Computed values

Compound	Space group	Theory	Result
orthorhombic rubidium sodium titanium fluoride (Rb2NaTiF6)	Immm, #71	r2SCAN+U	unit cell volume 307.6 Å³; number of formula units Z 2; volume per atom 15.38 Å³
ScFeGe	Pnnm	DFT-r2SCAN	unit cell volume (Z = 4) 197.2 Å³